Within DFT (r2SCAN), MoMg3N4 [Pmn21, no. 31] is found to have an average sound velocity vm of 4.49 km/s, a highest acoustic velocity v_max over all propagation directions of 7.85 km/s, a minimum acoustic velocity v_min over all propagation directions of 3.58 km/s, a longitudinal acoustic impedance of the polycrystalline aggregate of 27.5 MRayl and a Cahill minimum thermal conductivity κ_min at room temperature of 1.26 W/(m K).
ErAgO2 [R-3m] was studied in DFT (r2SCAN), where its average sound velocity vm equals 2.13 km/s, its highest acoustic velocity v_max over all propagation directions equals 5.96 km/s, its minimum acoustic velocity v_min over all propagation directions equals 1.10 km/s, its longitudinal acoustic impedance of the polycrystalline aggregate equals 36.5 MRayl and its Cahill minimum thermal conductivity κ_min at room temperature equals 0.70 W/(m K).
Within DFT (r2SCAN), Al3CuAs2Se2 [P-4m2, no. 115] is found to have an average sound velocity vm of 3.27 km/s, a highest acoustic velocity v_max over all propagation directions of 5.74 km/s, a minimum acoustic velocity v_min over all propagation directions of 2.39 km/s, a longitudinal acoustic impedance of the polycrystalline aggregate of 22.8 MRayl and a Cahill minimum thermal conductivity κ_min at room temperature of 0.73 W/(m K).
Within DFT (r2SCAN), YSbO4 [P-1, no. 2] is found to have an average sound velocity vm of 3.67 km/s, a highest acoustic velocity v_max over all propagation directions of 7.25 km/s, a minimum acoustic velocity v_min over all propagation directions of 1.98 km/s, a longitudinal acoustic impedance of the polycrystalline aggregate of 38.9 MRayl and a Cahill minimum thermal conductivity κ_min at room temperature of 1.13 W/(m K).
Ni3Ge2 [R-3m, no. 166] was studied in DFT (r2SCAN) (remark: metallic, and in good metals electrons carry most of the heat), where its average sound velocity vm equals 3.35 km/s, its highest acoustic velocity v_max over all propagation directions equals 5.87 km/s, its minimum acoustic velocity v_min over all propagation directions equals 2.80 km/s, its longitudinal acoustic impedance of the polycrystalline aggregate equals 46.4 MRayl and its Cahill minimum thermal conductivity κ_min at room temperature equals 1.02 W/(m K).